Computed values

At the r²SCAN+U level, BiTiNbO6 [Pna21] shows a V/N of 12.3 Å³/atom.
According to r²SCAN, the XPS Ca 2p signal of Sr₃CaO₄ [Cmmm, orthorhombic] (reference: calcium, in space group 225) has an E_B measured from E_VBM of 344.21 eV, a shift in binding energy of -1.99 eV, an initial-state contribution to the binding energy shift of -4.43 eV and a relaxation contribution to the binding energy shift of 2.43 eV.
According to r²SCAN+rVV10, K3Np2PuSe6 [C2/m] has an n-type DOS effective mass of 8.0 m_0, a CB effective density of states at 300 K of 5.7e+20 cm^-3, a separation between the lowest conduction band and the next one of the same spin of 0.05 eV, an opposite-spin CB edge relative to the overall CB minimum of 0.85 eV, an effective mass of holes of 1.8 m_0 and a hole DOS effective mass of 5.1 m_0.
At the r²SCAN+rVV10 with HSE06 band edges level, a Mg vacancy in MgCdZn₂Te₄ [I4̄2m, tetragonal] (remark: further charges may be stable) shows a zero-phonon line for electron capture in charge state -1 of 1.40 eV, a reorganisation energy λ for electron capture by a centre of charge -1 of 0.28 eV, a mean energy of the phonons coupled to electron capture by a center of charge -1 of 15 meV, a lower bound on the Huang–Rhys factor S for electron capture in charge state -1 of 19.5, a classical ΔE_b for nonradiative electron capture at charge -1 of 1.11 eV and a PL band maximum ħω_max for radiative capture of a CBM electron in charge state -1 of 1.12 eV.
According to HSE06 + spin-orbit coupling, free holes in Sr₃B₆O₁₁F₂ [P2₁, monoclinic] (remark: The holes are so heavy that they may hop rather than move in bands, which the calculation assumes) has an absolute Seebeck coefficient S(T = 300 K) at doping level N = 1e+18 cm⁻³ of 754 μV/K, an absolute Seebeck coefficient S(T = 300 K) at doping level N = 1e+19 cm⁻³ of 556 μV/K, an absolute Seebeck coefficient S(T = 300 K) at doping level N = 1e+20 cm⁻³ of 357 μV/K and an absolute Seebeck coefficient S(T = 300 K) at doping level N = 1e+21 cm⁻³ of 152 μV/K.
At the r²SCAN level, Ba₂TmSbO₆ [Fm3̄m, cubic] shows an electron band mass of 0.40 m_0.
At the HSE06 + spin-orbit coupling level, CB electrons in GeSb₂Te₄ [R3m, rhombohedral] shows an absolute Seebeck coefficient S(T = 300 K) at doping level N = 1e+18 cm⁻³ of 11 μV/K, an absolute Seebeck coefficient S(T = 300 K) at doping level N = 1e+19 cm⁻³ of -25 μV/K, an absolute Seebeck coefficient S(T = 300 K) at doping level N = 1e+20 cm⁻³ of -20 μV/K and an absolute Seebeck coefficient S(T = 300 K) at doping level N = 1e+21 cm⁻³ of -60 μV/K.
At the GGA-PBEsol level, VSe [Cmcm, orthorhombic] (uniaxial strain ε = +3% along [010]) shows a maximum atom-resolved spin moment of 2.026 μB, an energy relative to the unstrained structure of 2.258 meV atom⁻¹ and a uniaxial stress σ (positive in tension) of 1.481 GPa.
At the HSE level, a native Sn interstitial in chalcopyrite ZnSnN₂ (remark: further charges may be stable) shows a trap level E_t − E_v (1+/0) of 1.17 eV and a trap depth E_c − E_t (1+/0) of 0.00 eV.
At the r²SCAN level, Mg₂Co₂SnGe [P4/nmm, tetragonal] shows a G of 39 GPa and a Young's modulus (Y) of 100 GPa.
According to r²SCAN, FeCo₄Ga [C2/m, monoclinic] has an iron electric field gradient (V_zz) of 2.18 ×10²¹ V/m², an EFG asymmetry (Fe) of 0.35, a gallium electric field gradient (V_zz) of 3.05 ×10²¹ V/m², an EFG asymmetry (Ga) of 0.32, a Ga quadrupolar coupling constant C_Q (absolute value) of 12.6 MHz and a highest Ga NQR frequency of 6.42 MHz.
At the r²SCAN and HSE06 level, Co3(C4O4)2(OH)2 [C2/m] (remark: has imaginary modes) shows an electronic contribution to the dielectric constant of 2.78, an index of refraction of 1.67, a double refraction of 0.143, a sub-bandgap reflectance of 0.062, an α_e of 29.1 Å³ per formula unit and a highest polar LO phonon frequency of 3806 1/cm.